compound	symmetry	system	method	remark	result
Hg2GeSiAs4	I-4, No. 82	-2% uniaxial strain along [001]	DFT (r2SCAN)	without LO-TO splitting	highest-frequency Γ mode without LO–TO splitting 371 cm^-1
NASICON-type SrZr4(PO4)6	-	Tb_Sr, in the growth that favours it most	r2SCAN with HSE06 band edges	-	formation energy (charge +1, Fermi level at VBM) -2.25 eV; formation energy (charge 0, Fermi level at VBM) 3.01 eV; formation energy (charge -1, Fermi level at VBM) 8.92 eV
Sr3Au4Bi2	C2/m, No. 12	-	r2SCAN+rVV10	-	bare plasma frequency ω_pl 3.09 eV; v_F,rms 5.96 ×10⁵ m/s; ρ_0λ product 34.0 ×10⁻¹⁶ Ω m²; min. plasma freq. 0.66 eV; maximum Drude plasma frequency 4.34 eV; best-axis ρλ 18.5 ×10⁻¹⁶ Ω m²
Mn2Fe3Nb(PO4)6	R3	-	r2SCAN+U	-	electron band mass 33.00 m₀